Compound, Space group, Method, Remark, Result
AgCuHgSnTe4, I-4, GGA-PBEsol, -, unit cell volume (16 atoms) 498.1 Å³
BaSrHfZrO6, Cm, LDA, -, unit cell volume 274.5 Å³; number of formula units Z 2
Y3Ag5Zn6, Immm, r²SCAN, -, unit cell volume 528.9 Å³; number of atoms in the cell 28; volume per atom 18.89 Å³
Ni(BF4)F, C2/c, r2SCAN+U, -, unit cell volume 336.6 Å³; number of atoms in the cell 28
BaPtTe, Cmcm, PET-MAD-S 1.6+D3(BJ) (machine-learned potential), -, unit cell volume (12 atoms) 344.2 Å³; volume per atom 28.68 Å³
La7Ir3, P63mc, MACE-MPA-0 (machine-learned potential), -, unit cell volume 602.5 Å³; number of atoms in the cell 20; volume per atom 30.13 Å³
ZrNiAuIn, P4mm, GGA-PBE, -, unit cell volume (4 atoms) 74.34 Å³; volume per atom 18.59 Å³
Pb3Sn2SeTe4, R-3m, PET-OMat-S (machine-learned potential), -, "unit cell volume (hexagonal axes, Z = 3) 1000 Å³; volume per atom 33.35 Å³"
MgZr3Zn4, I4/mmm, r²SCAN, -, unit cell volume (Z = 2) 286.1 Å³
Na3OCl, Pm-3m, PBEsol+D3(BJ), -, unit cell volume (Z = 1) 85.71 Å³
Sr2ZnMoO6, I4/m, r2SCAN+rVV10, -, unit cell volume (Z = 2) 245.6 Å³
TaVGe2Si2, C2/m, MACE-MPA-0 (machine-learned potential), -, unit cell volume (12 atoms) 176.4 Å³; volume per atom 14.70 Å³
NaNiTiCl7, P-1, GGA-PBE, -, unit cell volume (20 atoms) 636.4 Å³; volume per atom 31.82 Å³
RuIrGa3, I4mm, r²SCAN, -, unit cell volume (Z = 2) 139.5 Å³; volume per atom 13.95 Å³
dithallium sulfide, P63/mmc, HSE06+D3, -, unit cell volume 175.6 Å³; number of formula units Z 2; volume per atom 29.26 Å³
TiSi4C4Sn, Cm, GGA-PBEsol, -, unit cell volume (20 atoms) 267.0 Å³
Sn7Si, P-43m, PET-MAD-S 1.6 (machine-learned potential), -, unit cell volume 266.6 Å³; number of formula units Z 1
Fe5Co2Pd, R3m, EAM (force field), -, "unit cell volume (hexagonal axes, Z = 3) 284.7 Å³"
GaAl2P3, Cc, r²SCAN, -, unit cell volume (Z = 4) 491.3 Å³; volume per atom 20.47 Å³
Co3Al4, R3m, SevenNet-l3i5 (machine-learned potential), -, unit cell volume (hexagonal axes) 281.3 Å³; number of atoms in the cell 21
ZnSc2O4 spinel, -, PET-MAD-S 1.6 (machine-learned potential), -, unit cell volume (Z = 8) 663.0 Å³
HgHfN2, P3m1, SCAN+rVV10, -, unit cell volume (Z = 1) 55.21 Å³
CaMgBiH, P4/nmm, LDA, -, unit cell volume (8 atoms) 165.6 Å³
Sc2MgRh, Fm-3m, r²SCAN, -, unit cell volume (16 atoms) 302.7 Å³
Mg3(SO4)2(SeO4), I41/amd, r²SCAN, -, unit cell volume 764.6 Å³; number of atoms in the cell 72; volume per atom 10.62 Å³
Co2Si3, P-4c2, GFN1-xTB (tight binding), doubtful: it relaxed to a cell whose proportions differ from the given one's by over 8%, unit cell volume 267.4 Å³; number of formula units Z 4
ScInZr2N2, P63/mmc, r²SCAN, -, unit cell volume 185.2 Å³; number of formula units Z 2; volume per atom 15.43 Å³
Rb3Sc2PaTe6, C2/m, r2SCAN+rVV10, -, unit cell volume 841.4 Å³; number of atoms in the cell 24
Ga3Al3Sb5As, P3m1, PET-MAD-S 1.6 (machine-learned potential), -, unit cell volume (Z = 1) 337.1 Å³
KLaMgSb2, P3m1, r²SCAN, -, unit cell volume 181.1 Å³; number of atoms in the cell 5
RbPt2Se3, R-3m, HSE, -, "unit cell volume (hexagonal axes, Z = 6) 990.7 Å³"
germanium(II) telluride, Pnma, r2SCAN+rVV10, -, unit cell volume 226.8 Å³; number of formula units Z 4